DFT results

With DFT-PBEsol, we obtain for rhombohedral In₅Ga₂P₅As₂ (space group R3m, no. 160) (P = 3 GPa) a volume per atom of 23.6 Å³ per atom.
With r²SCAN+D3(BJ), we obtain for monoclinic ordered Zn₀.₂₅Hg₀.₇₅P₂ (space group C2/m, no. 12) (+1.5% equibiaxial strain in (100)) (remark: doubtful: a label or description may not fit the structure that was computed) a volume per atom of 20.4 Å³ per atom.